First-principles data

CaCeB2O6 (R-3) by r2SCAN shifted to the HSE06 gap → refractive index in the long-wavelength limit 1.86, high-frequency dielectric constant ε_∞ 3.46, index of refraction at 589 nm 1.92, optical birefringence (λ → ∞) 0.103, double refraction for 589 nm light 0.120, Abbe value 19
orthorhombic lutetium molybdate by r2SCAN → DOS effective mass m_d* of the conduction band 3.5 m0, effective DOS N_c (T = 300 K) 1.6e+20 cm^-3, energy separation between the two lowest conduction bands 0.00 eV, effective hole mass 47 m0, m_dh* 20 m0, effective valence band density of states (300 K) 2.2e+21 cm^-3